{"compound": "hexagonal La2O3", "space_group": "P-3m1", "method": "r2SCAN meta-GGA", "density [g/cm^3]": 6.58, "atomisation energy per atom [eV atom⁻¹]": 6.96, "measured": "density 6.51 g/cm³ (theoretical full density), cohesive energy 7.0141 eV per atom (0 K)"}
{"compound": "amorphous 46.3Al2O3–37.4SiO2–16.3K2O (mol%)", "method": "r2SCAN+rVV10", "remark": "a learned potential made the glass; the cells have voids", "density [g/cm^3]": 2.51}
{"compound": "Cs2InBr3Cl2", "space_group": "Cm", "method": "r2SCAN meta-GGA", "density [g/cm^3]": 3.610, "⟨d_NN⟩ [angstrom]": 2.829, "a [angstrom]": 10.15, "lattice parameter b [angstrom]": 11.16, "c lattice constant [angstrom]": 7.552, "angle between the a and c axes of the conventional cell [°]": 132.0}
{"compound": "Mo51W49 glass", "method": "r2SCAN meta-GGA", "remark": "a learned potential made the glass; some cells are partly ordered", "density [g/cm^3]": 14.2}
{"compound": "amorphous Sb33Te42Se25", "method": "r2SCAN+rVV10", "remark": "a learned potential made the glass", "density [g/cm^3]": 5.637, "elastic modulus [GPa]": 21.646, "average number of nearest neighbors per atom": 2.624, "mean bond length ⟨d⟩ [angstrom]": 2.796, "formation energy per atom [eV atom⁻¹]": -0.058}
{"compound": "SrCeMnCrO6", "space_group": "P21", "method": "r2SCAN+U", "density [g/cm^3]": 6.15, "E_compound − E_competing phases [meV/atom]": 52}
{"compound": "Mg3Sc2Al8Te8S10", "space_group": "R-3m", "method": "r2SCAN meta-GGA", "density [g/cm^3]": 3.45, "E_compound − E_competing phases [meV/atom]": 30, "atomisation energy per atom [eV atom⁻¹]": 4.06}
{"compound": "AgS2", "space_group": "Pa-3", "method": "r2SCAN+rVV10", "density [g/cm^3]": 4.89, "E_compound − E_competing phases [meV/atom]": -39, "atomisation energy per atom [eV atom⁻¹]": 3.20, "density of states at the Fermi energy [per eV per atom]": 0.44}
{"compound": "ordered NaGaSTe0.5Se0.5", "space_group": "Pm", "method": "GGA-PBEsol", "density [g/cm^3]": 3.546, "⟨d_NN⟩ [angstrom]": 2.397, "a [angstrom]": 4.102, "lattice parameter b [angstrom]": 3.869, "c lattice constant [angstrom]": 13.46, "angle between the a and c axes of the conventional cell [°]": 90.16}
{"compound": "amorphous Sb14Ga8Se78", "method": "a learned potential", "density [g/cm^3]": 4.681, "total atom concentration [atoms/nm³]": 33.474}
{"compound": "Bi(CO3)F", "space_group": "P-62m", "method": "r2SCAN meta-GGA", "density [g/cm^3]": 6.76}
{"compound": "BeHgSi2As4", "space_group": "I-4", "method": "r2SCAN meta-GGA", "density [g/cm^3]": 5.483, "⟨d_NN⟩ [angstrom]": 2.357, "a [angstrom]": 5.593, "c lattice constant [angstrom]": 10.95, "mean distance between the mercury site and the 4 closest atoms [angstrom]": 2.590}
{"compound": "Li25CaBi9", "space_group": "P63/mcm", "method": "r2SCAN+rVV10", "density [g/cm^3]": 4.66, "E_compound − E_competing phases [meV/atom]": 22, "atomisation energy per atom [eV atom⁻¹]": 2.50}
{"compound": "CoGaSn", "space_group": "F-43m", "method": "r2SCAN meta-GGA", "density [g/cm^3]": 8.09, "E_compound − E_competing phases [meV/atom]": 127, "atomisation energy per atom [eV atom⁻¹]": 3.61, "density of states at the Fermi energy [per eV per atom]": 0.64}
{"compound": "Sr2Ag5Ga5", "space_group": "Pmmm", "method": "r2SCAN meta-GGA", "density [g/cm^3]": 7.25, "E_compound − E_competing phases [meV/atom]": 51, "atomisation energy per atom [eV atom⁻¹]": 2.96, "density of states at the Fermi energy [per eV per atom]": 0.35}
{"compound": "LiHg4SbTe3", "space_group": "P-43m", "method": "r2SCAN+rVV10", "density [g/cm^3]": 7.66, "E_compound − E_competing phases [meV/atom]": 71, "atomisation energy per atom [eV atom⁻¹]": 1.87, "density of states at the Fermi energy [per eV per atom]": 0.01}